Calculated properties

When triclinic silver palladium gold fluoride AgPd2AuF8 (P-1, No. 2) is calculated with r²SCAN+rVV10, the gap slope with pressure is -29.8 meV/GPa, the calculated gap slope with log volume is 1.52 eV, the calculated least direct gap slope with log volume is 1.22 eV, the log moment slope with log volume is 0.43 and the hydrostatic bulk modulus is 51.1 GPa.
When orthorhombic antimony(III) oxide fluoride (Pnma, No. 62) is calculated with r²SCAN+rVV10, the gap slope with pressure is -16.7 meV/GPa, the calculated gap slope with log volume is 0.48 eV, the calculated least direct gap slope with log volume is 0.48 eV and the hydrostatic bulk modulus is 28.9 GPa.
We ran r²SCAN+U on monoclinic lanthanum iron palladium oxide La2FePdO6 (C2/m, No. 12) and found that its gap slope with pressure is -31.2 meV/GPa, its calculated gap slope with log volume is 4.91 eV, its calculated least direct gap slope with log volume is 4.71 eV, its log moment slope with log volume is 0.23 and its hydrostatic bulk modulus is 158 GPa.
We ran r²SCAN+rVV10 on rhombohedral InNb4Te4Se4 (R3m, No. 160) and found that its gap slope with pressure is -21.2 meV/GPa, its calculated gap slope with log volume is 1.20 eV, its calculated least direct gap slope with log volume is -0.01 eV, its log moment slope with log volume is 1.83 and its hydrostatic bulk modulus is 56.6 GPa.
We ran r²SCAN+rVV10 on 2Ha-tantalum(IV) selenide and found that its gap slope with pressure is -39.8 meV/GPa, its calculated gap slope with log volume is 1.46 eV, its calculated least direct gap slope with log volume is 1.25 eV, its log moment slope with log volume is 0.46 and its hydrostatic bulk modulus is 36.8 GPa. In the lab, TaSe2 (phase not stated) shows a bulk modulus of 44 GPa.
When monoclinic C2H13B11KNO (C2/m, No. 12) is calculated with r²SCAN+rVV10, the gap slope with pressure is -77.2 meV/GPa, the calculated gap slope with log volume is 1.13 eV, the calculated least direct gap slope with log volume is 1.12 eV and the hydrostatic bulk modulus is 14.6 GPa.
We ran r2SCAN meta-GGA on orthorhombic K-Au-Sn compound K3AuSn4 (Pmmn, No. 59) and found that its gap slope with pressure is -117 meV/GPa, its calculated gap slope with log volume is 1.84 eV and its hydrostatic bulk modulus is 15.8 GPa.
We ran r2SCAN meta-GGA on orthorhombic potassium palladium sulfide K2Pd3S4 (Fddd, No. 70) and found that its gap slope with pressure is -14.7 meV/GPa, its calculated gap slope with log volume is 0.37 eV, its calculated least direct gap slope with log volume is 0.52 eV and its hydrostatic bulk modulus is 25.2 GPa.
When monoclinic potassium titanium sulfide K2TiS3 (C2/c, No. 15) is calculated with r²SCAN+rVV10, the gap slope with pressure is -55.3 meV/GPa, the calculated gap slope with log volume is 1.63 eV, the calculated least direct gap slope with log volume is 1.63 eV and the hydrostatic bulk modulus is 29.4 GPa.
We ran r²SCAN+rVV10 on orthorhombic ZnSb2O3Cl2 (Pnma, No. 62) and found that its gap slope with pressure is -34.6 meV/GPa, its calculated gap slope with log volume is 1.13 eV, its calculated least direct gap slope with log volume is 1.06 eV and its hydrostatic bulk modulus is 32.8 GPa.
We ran r2SCAN meta-GGA on cubic lutetium manganese sulfide Lu2MnS4 (Fd-3m, No. 227) and found that its gap slope with pressure is -49.4 meV/GPa, its calculated gap slope with log volume is 3.51 eV, its calculated least direct gap slope with log volume is 3.51 eV, its log moment slope with log volume is 0.06 and its hydrostatic bulk modulus is 71.0 GPa.
When cubic copper iron chromium selenide CuFeCr4Se8 (F-43m, No. 216) is calculated with r2SCAN meta-GGA, the gap slope with pressure is -28.9 meV/GPa, the calculated gap slope with log volume is 2.26 eV, the log moment slope with log volume is 0.55 and the hydrostatic bulk modulus is 78.1 GPa.
We ran r²SCAN+rVV10 on monoclinic rubidium scandium telluride RbSc5Te8 (C2/m, No. 12) and found that its gap slope with pressure is -86.7 meV/GPa, its calculated gap slope with log volume is 2.97 eV, its calculated least direct gap slope with log volume is 2.35 eV and its hydrostatic bulk modulus is 34.3 GPa.
We ran r²SCAN+rVV10 on monoclinic C14H12CdO8S (P2/c, No. 13) and found that its gap slope with pressure is -67.4 meV/GPa, its calculated gap slope with log volume is 1.19 eV, its calculated least direct gap slope with log volume is 1.37 eV and its hydrostatic bulk modulus is 17.7 GPa.
We ran r2SCAN meta-GGA on orthorhombic strontium silver fluoride Sr2AgF8 (Immm, No. 71) and found that its gap slope with pressure is -39.4 meV/GPa, its calculated gap slope with log volume is 2.38 eV, its calculated least direct gap slope with log volume is 2.38 eV, its log moment slope with log volume is 0.26 and its hydrostatic bulk modulus is 60.5 GPa.
When triclinic C4H6Cl4N2Te (P-1, No. 2) is calculated with r²SCAN+rVV10, the gap slope with pressure is -126 meV/GPa, the calculated gap slope with log volume is 1.30 eV, the calculated least direct gap slope with log volume is 1.27 eV and the hydrostatic bulk modulus is 10.3 GPa.
When trigonal Rb2Sn(PO4)2 (P-3, No. 147) is calculated with r2SCAN meta-GGA, the gap slope with pressure is 118 meV/GPa, the calculated gap slope with log volume is -5.51 eV, the calculated least direct gap slope with log volume is -5.45 eV and the hydrostatic bulk modulus is 46.8 GPa.
When C2H6N6O2 (Cc) is calculated with r²SCAN+rVV10, the gap slope with pressure is -18.1 meV/GPa, the calculated gap slope with log volume is 0.36 eV, the calculated least direct gap slope with log volume is -0.03 eV and the hydrostatic bulk modulus is 20.0 GPa.
We ran r2SCAN meta-GGA on Bi2O(SO4)2 (P-1) and found that its gap slope with pressure is 46.6 meV/GPa, its calculated gap slope with log volume is -1.95 eV, its calculated least direct gap slope with log volume is -1.40 eV and its hydrostatic bulk modulus is 41.9 GPa.
We ran r2SCAN meta-GGA on cubic Mg6Bi2AsN (Fm-3m, No. 225) and found that its gap slope with pressure is 91.8 meV/GPa, its calculated gap slope with log volume is -5.72 eV, its calculated least direct gap slope with log volume is -5.72 eV and its hydrostatic bulk modulus is 62.3 GPa.
When monoclinic Na3BP2 (P2_1/c, No. 14) is calculated with r2SCAN meta-GGA, the gap slope with pressure is -11.7 meV/GPa, the calculated gap slope with log volume is 0.30 eV, the calculated least direct gap slope with log volume is 0.27 eV and the hydrostatic bulk modulus is 26.1 GPa.
We ran r²SCAN+rVV10 on tetragonal germanium(II) sulfide (I4/m, No. 87) and found that its gap slope with pressure is -150 meV/GPa, its calculated gap slope with log volume is 3.00 eV, its calculated least direct gap slope with log volume is 2.45 eV and its hydrostatic bulk modulus is 20.1 GPa. Measurements on GeS (alpha-SnS type, Pnma) find a bulk modulus of 40.7 GPa.
We ran r²SCAN+rVV10 on orthorhombic strontium diiodide (Pnma, No. 62) and found that its gap slope with pressure is -109 meV/GPa, its calculated gap slope with log volume is 2.05 eV, its calculated least direct gap slope with log volume is 2.05 eV and its hydrostatic bulk modulus is 18.8 GPa.
We ran r2SCAN meta-GGA on orthorhombic silver magnesium platinum oxide AgMgPt2O6 (Cmmm, No. 65) and found that its gap slope with pressure is 1.2 meV/GPa, its calculated gap slope with log volume is -0.23 eV, its calculated least direct gap slope with log volume is -0.83 eV, its log moment slope with log volume is 0.02 and its hydrostatic bulk modulus is 185 GPa.
We ran r2SCAN meta-GGA on tetragonal NaMg4(AsO4)3 (I-42d, No. 122) and found that its gap slope with pressure is 45.8 meV/GPa, its calculated gap slope with log volume is -5.50 eV, its calculated least direct gap slope with log volume is -5.61 eV and its hydrostatic bulk modulus is 120 GPa.
When orthorhombic ordered Na0.5Li1.5Si3 (Pnma, No. 62) is calculated with r2SCAN meta-GGA, the gap slope with pressure is -19.6 meV/GPa, the calculated gap slope with log volume is 1.03 eV, the calculated least direct gap slope with log volume is 0.81 eV and the hydrostatic bulk modulus is 52.8 GPa.
We ran r²SCAN+U on tetragonal strontium manganese fluoride Sr4MnF10 (I4/m, No. 87) and found that its gap slope with pressure is 3.5 meV/GPa, its calculated gap slope with log volume is -0.28 eV, its calculated least direct gap slope with log volume is -0.29 eV, its log moment slope with log volume is 0.00 and its hydrostatic bulk modulus is 80.8 GPa.
We ran r²SCAN+rVV10 on PSe (P21/c) and found that its gap slope with pressure is -161 meV/GPa, its calculated gap slope with log volume is 1.94 eV, its calculated least direct gap slope with log volume is 1.85 eV and its hydrostatic bulk modulus is 12.0 GPa.
We ran r²SCAN+U on monoclinic Ba2CaCoV2F14 (C2/c, No. 15) and found that its gap slope with pressure is -4.4 meV/GPa, its calculated gap slope with log volume is 0.29 eV, its calculated least direct gap slope with log volume is 0.30 eV, its log moment slope with log volume is 0.03 and its hydrostatic bulk modulus is 67.0 GPa.
We ran r2SCAN meta-GGA on CuScOS (R-3m) and found that its gap slope with pressure is 18.0 meV/GPa, its calculated gap slope with log volume is -2.41 eV, its calculated least direct gap slope with log volume is -2.20 eV and its hydrostatic bulk modulus is 133 GPa.
We ran r2SCAN meta-GGA on Mg5ZnO6 (C2/m) and found that its gap slope with pressure is 46.3 meV/GPa, its calculated gap slope with log volume is -7.91 eV, its calculated least direct gap slope with log volume is -8.24 eV and its hydrostatic bulk modulus is 171 GPa.
We ran r2SCAN meta-GGA on Li2ZrN2 (P-3m1) and found that its gap slope with pressure is 2.7 meV/GPa, its calculated gap slope with log volume is -0.37 eV, its calculated least direct gap slope with log volume is 0.14 eV and its hydrostatic bulk modulus is 138 GPa.